Simulation summary

With r2SCAN+rVV10, we obtain for BaLiP (P-6m2) an electron mass m* in the basal (ab) plane of 0.65 m₀ and an effective mass of electrons along the crystallographic c axis of 0.12 m₀.
Calculations on the Cmcm ZrSi2(010)/Pnma SrZrO3(010) interface with r2SCAN+rVV10 yield a minimum interfacial distance of 2.20 Å.
Calculations on CmTaO4 (P2/c) with r2SCAN meta-GGA yield a pressure derivative of the band gap of -31.8 meV/GPa, a calculated hydrostatic deformation potential of the gap (dE_g/dlnV) of 4.87 eV, a calculated a_V (lowest direct gap) of 5.10 eV, a d ln μ/d ln V of the magnetic moment μ of 0.05 and a B of 153 GPa.
Calculations on CdPb4S4Se (R3m) with GGA-PBEsol (remark: without LO-TO splitting) yield a highest phonon wavenumber at q = 0 (without LO–TO splitting) of 237 cm-1.
With r2SCAN meta-GGA, we obtain for Ca2P2PdRh (Pmc21) an ω_p of 2.60 eV, an RMS Fermi velocity of 3.34 ×10⁵ m/s, a bulk resistivity × electron mean free path of 25.6 ×10⁻¹⁶ Ω m², a smallest principal plasma frequency of 2.20 eV, a Drude plasma energy (maximum over directions) of 3.19 eV and a best-axis ρλ of 18.7 ×10⁻¹⁶ Ω m².
Calculations on HfO5Sc2 (Pnma) with r2SCAN meta-GGA yield a density of 6.98 g/cm3, an energy relative to the most stable decomposition products of 124 meV/atom and an E_coh per atom of 7.29 eV/atom.
With r2SCAN meta-GGA, we obtain for Ir2MgMn (P4/mmm) a stiffness coefficient c11 of 358 GPa, a stiffness coefficient c12 of 71.5 GPa, a stiffness coefficient c13 of 146 GPa, a stiffness coefficient c33 of 281 GPa, a stiffness coefficient c44 of 143 GPa and a stiffness coefficient c66 of 70.1 GPa.
With r2SCAN+U, we obtain for CaCu2O6Sr3 (Cm) a net magnetization of 0.00 μ_B/atom.
With HSE06 hybrid DFT, we obtain for Cs2SiTeSeS (C2/m) a calculated minimum direct energy gap of 3.14 eV, a calculated fundamental gap including spin–orbit effects of 2.93 eV and a calculated E_g^dir (with SOC) of 3.05 eV.
With Boltzmann equation in the hybrid HSE06, we obtain for CrGeO6Sb (P42nm) a κ_C/(κ_P + κ_C) at room temperature (phonon BTE, HSE06) of 1.01 % and a mode-averaged phonon linewidth normalized by frequency at room temperature with the HSE06 hybrid functional of 0.7 %.
Calculations on a-Si0.65Ca0.35O1.16N0.33 with r2SCAN+rVV10 (remark: a learned potential made the glass) yield a density of 2.817 g/cm3, a Young's modulus E of 93.880 GPa, a mean cation coordination number of 4.775, an average bond length d_avg of 2.009 Å and an energy of formation ΔE_f of -2.704 eV/atom.
With r2SCAN meta-GGA, we obtain for MgZnMo2N4 (P-3m1) an in-plane (ab) hole effective mass of 0.60 m₀ and a c-axis hole mass m_h,c of 0.94 m₀.
With r2SCAN meta-GGA, we obtain for Al5CrIr (P4/mmm) an unscreened intraband plasma energy of 4.80 eV, an unscreened plasma energy (minimum over polarisation directions) of 3.81 eV, a lowest-energy plasmon of 17.74 eV, a −ε_1/ε_2 at 633 nm of 0.09, an opaque-surface solar absorptance α_sol of 43 % and a fraction of daylight transmitted by a 10-nm-thick film of 25 %.
With r2SCAN shifted to the HSE06 gap, we obtain for BiFMgO2 (P21/m) a refractive index for 589 nm light polarised at an angle of 26° to the a-axis of 1.90, a refractive index at 589 nm for light polarized along b of 2.00 and a refractive index at 23° from [001] at a wavelength of 589 nm of 2.01.
Calculations on Si on B's site in CaAl2O(BO3)2 (R-3c) with DD-RSH-CAM yield a trap level E_t − E_v (+/0) of 5.26 eV, a trap depth E_c − E_t (+/0) of 4.18 eV, a trap level E_t − E_v (0/-) of 7.02 eV and a trap depth E_c − E_t (0/-) of 2.41 eV.
Calculations on LiTi2(PO4)3 (lithium titanium phosphate) (R-3c) with r2SCAN meta-GGA yield a pressure derivative of the band gap of 25.6 meV/GPa, a calculated hydrostatic deformation potential of the gap (dE_g/dlnV) of -2.43 eV, a calculated a_V (lowest direct gap) of -2.33 eV and a B of 95.1 GPa.